Crystal  Symmetry  Functional  Result
SnS$_{3}$  P4/nmm  r2SCAN  unit cell volume (Z = 2) 175.8 Å³
Ti$_{3}$Ta$_{2}$Al$_{11}$  P4mm  PBEsol  unit cell volume 250.0 Å³; number of formula units Z 1
CsAu3NI  P3m1  PET-OMAD-S (machine-learned potential)  unit cell volume (6 atoms) 190.4 Å³
Ca$_{3}$Ru  Cmcm  r2SCAN  unit cell volume 567.7 Å³; number of atoms in the cell 16; volume per atom 35.48 Å³
Zr$_{3}$CN  R3m  PET-OMAD-S (machine-learned potential)  unit cell volume (hexagonal axes, Z = 3) 221.2 Å³
SnPb$_{5}$Se$_{6}$  P-31m  LDA  unit cell volume (Z = 1) 332.2 Å³; volume per atom 27.68 Å³
hcp Ni  P63/mmc  EAM (force field)  unit cell volume 21.98 Å³; number of atoms in the cell 2; volume per atom 10.99 Å³
BaAl4  I4/mmm  PET-OMat-S (machine-learned potential)  unit cell volume (10 atoms) 237.5 Å³
Sc$_{3}$CuC$_{4}$  Immm  PBE  unit cell volume (Z = 2) 185.0 Å³; volume per atom 11.56 Å³
Ta$_{2}$SiC  Immm  OFR2  unit cell volume (8 atoms) 115.8 Å³
Fe$_{2}$Ru$_{3}$Ga  P4/mmm  r2SCAN  unit cell volume 79.08 Å³; number of atoms in the cell 6
La2CuTiO6  P21/c  r2SCAN+U  unit cell volume 246.6 Å³; number of formula units Z 2
Mg$_{3}$Al$_{4}$Hf(HPO$_{4}$)$_{4}$(PO$_{4}$)$_{4}$·8H$_{2}$O  P1  r2SCAN  unit cell volume 760.0 Å³; number of formula units Z 1; volume per atom 10.00 Å³
Na$_{7}$Cu$_{2}$Ag$_{2}$TlAs$_{4}$  Cm  r2SCAN+rVV10  unit cell volume 695.4 Å³; number of atoms in the cell 32
NaInTe$_{2}$  I-42d  r2SCAN  unit cell volume (Z = 4) 613.8 Å³
CdI2-type SnSe$_{2}$  -  rev-vdW-DF2  unit cell volume 80.72 Å³; number of formula units Z 1; volume per atom 26.91 Å³
TiRh$_{2}$  C2/m  HSE06  unit cell volume 169.0 Å³; number of atoms in the cell 12
CsRbHCl  R3m  MS-PBEl  unit cell volume (hexagonal axes, 12 atoms) 457.9 Å³; volume per atom 38.16 Å³
InRuF4  P-43m  PBEsol  unit cell volume 117.3 Å³; number of atoms in the cell 6
Ga$_{2}$AlN$_{3}$  I-4m2  PBE  unit cell volume (12 atoms) 140.0 Å³
BiGaO$_{3}$  Pcca  r2SCAN+rVV10  unit cell volume (Z = 4) 274.6 Å³; volume per atom 13.73 Å³
Mg$_{3}$Pt$_{2}$Ga$_{4}$  C2/m  PET-OMat-S (machine-learned potential)  unit cell volume (18 atoms) 311.7 Å³
ZrSe$_{2}$  P-3m1  LDA  unit cell volume (3 atoms) 71.19 Å³
PaI4F  I4/m  r2SCAN+rVV10  unit cell volume 477.7 Å³; number of formula units Z 2